Simulation summary

When electron transport in SrPt4P6 (C2/c) is calculated with HSE06 + SOC, the maximum PF/τ at room temperature is 5.9 ×10¹⁰ W/(m K² s), the maximum PF/τ at 600 K is 19 ×10¹⁰ W/(m K² s) and the maximum PF/τ at 900 K is 33 ×10¹⁰ W/(m K² s).
We ran HSE06 + SOC on holes in Sb2Te3 (P-3m1) and found that its maximum PF/τ at room temperature is 13 ×10¹⁰ W/(m K² s).
We ran r2SCAN + SOC on hole transport in In4P6N12S (Cm) (remark: The undoped crystal's own electrons and holes change the coefficient by 10 μV/K or more up to 10¹⁹ per cm³ at 900 K, and the second set's often at heavier doping and lower temperature too. Those values hang on the gap, and on giving electrons and holes the same relaxation time. r2SCAN usually makes a gap too narrow. HSE06 gives these bands a gap of 1.52 eV) and found that its maximum PF/τ at room temperature is 9.7 ×10¹⁰ W/(m K² s), its maximum PF/τ at 600 K is 14 ×10¹⁰ W/(m K² s) and its maximum PF/τ at 900 K is 13 ×10¹⁰ W/(m K² s).
When holes in AlTaO4 (Pbcn) is calculated with r2SCAN + SOC, the maximum PF/τ at room temperature is 16 ×10¹⁰ W/(m K² s), the maximum PF/τ at 600 K is 30 ×10¹⁰ W/(m K² s) and the maximum PF/τ at 900 K is 39 ×10¹⁰ W/(m K² s).
We ran r2SCAN + SOC on electrons in ZnGeAsP (R3m) (remark: The undoped crystal's own electrons and holes change the coefficient by 10 μV/K or more up to 10¹⁹ per cm³ at 300 K, up to 10²⁰ at 600 K and up to 10²⁰ at 900 K, and the second set's often at heavier doping and lower temperature too. Those values hang on the overlap, and on giving electrons and holes the same relaxation time. r2SCAN can close a real gap. HSE06 gives these bands a gap of 0.04 eV) and found that its maximum PF/τ at room temperature is 15 ×10¹⁰ W/(m K² s), its maximum PF/τ at 600 K is 36 ×10¹⁰ W/(m K² s) and its maximum PF/τ at 900 K is 62 ×10¹⁰ W/(m K² s).
When holes in Na3MoO3F3 (R3) is calculated with HSE06 + SOC (remark: The holes are so heavy that they may hop rather than move in bands, which the calculation assumes), the maximum PF/τ at room temperature is 8.5 ×10¹⁰ W/(m K² s), the maximum PF/τ at 600 K is 6.7 ×10¹⁰ W/(m K² s) and the maximum PF/τ at 900 K is 5.4 ×10¹⁰ W/(m K² s).
We ran r2SCAN + SOC on electron transport in titanium iodate (P-1) and found that its maximum PF/τ at room temperature is 6.0 ×10¹⁰ W/(m K² s), its maximum PF/τ at 600 K is 15 ×10¹⁰ W/(m K² s) and its maximum PF/τ at 900 K is 19 ×10¹⁰ W/(m K² s).
When electron transport in ordered AgTe0.5S0.5 (Cmc2_1) is calculated with r2SCAN + SOC (remark: The undoped crystal's own electrons and holes change the coefficient by 10 μV/K or more up to 10²⁰ per cm³ at 300 K, up to 10²¹ at 600 K and up to 10²¹ at 900 K, and the second set's often at heavier doping and lower temperature too. Those values hang on the overlap, and on giving electrons and holes the same relaxation time. r2SCAN can close a real gap. HSE06 gives these bands no gap), the maximum PF/τ at room temperature is 1.9 ×10¹⁰ W/(m K² s), the maximum PF/τ at 600 K is 7.3 ×10¹⁰ W/(m K² s) and the maximum PF/τ at 900 K is 15 ×10¹⁰ W/(m K² s).
When hole transport in SrAl4Sb2O12 (I4/m) is calculated with r2SCAN + SOC, the maximum PF/τ at room temperature is 5.3 ×10¹⁰ W/(m K² s), the maximum PF/τ at 600 K is 10 ×10¹⁰ W/(m K² s) and the maximum PF/τ at 900 K is 13 ×10¹⁰ W/(m K² s).
We ran r2SCAN + SOC on hole transport in chalcopyrite-type zinc silicon diphosphide and found that its maximum S²σ/τ at room temperature for abs(S) ≥ 100 μV/K is 16 ×10¹⁰ W/(m K² s).
We ran r2SCAN + SOC on electron transport in AgSnSbS4 (Imma) (remark: The undoped crystal's own electrons and holes change the coefficient by 10 μV/K or more up to 10¹⁹ per cm³ at 300 K, up to 10²⁰ at 600 K and up to 10²⁰ at 900 K, and the second set's often at heavier doping and lower temperature too. Those values hang on the gap, and on giving electrons and holes the same relaxation time. r2SCAN usually makes a gap too narrow. HSE06 gives these bands a gap of 0.43 eV) and found that its maximum S²σ/τ at room temperature for abs(S) ≥ 100 μV/K is 3.1 ×10¹⁰ W/(m K² s), its maximum S²σ/τ at 600 K for abs(S) ≥ 100 μV/K is 12 ×10¹⁰ W/(m K² s) and its maximum S²σ/τ at 900 K for abs(S) ≥ 100 μV/K is 21 ×10¹⁰ W/(m K² s).
We ran r2SCAN + SOC on holes in Ba3W2O9 (R-3c) (remark: The holes are so heavy that they may hop rather than move in bands, which the calculation assumes) and found that its maximum PF/τ at room temperature is 6.0 ×10¹⁰ W/(m K² s), its maximum PF/τ at 600 K is 6.6 ×10¹⁰ W/(m K² s) and its maximum PF/τ at 900 K is 6.2 ×10¹⁰ W/(m K² s).